Co3Fe2MnNi2 [Cmmm, orthorhombic] was studied in PBEsol (remark: not the ground state), where its unit cell volume (Z = 2) equals 167.6 Å³.
Within PBEsol, Hg3Ru2Y [P6/mmm, hexagonal] is found to have a unit cell volume of 120.4 Å³ and a number of formula units Z of 1.
AlCuPt2 [Pmmm, orthorhombic] was studied in HISS, where its unit cell volume (4 atoms) equals 54.60 Å³.
AlAsInP [Pmn2_1, orthorhombic] was studied in PBE, where its conventional cell volume equals 199.2 Å³, its number of formula units Z equals 2 and its volume per atom equals 24.91 Å³.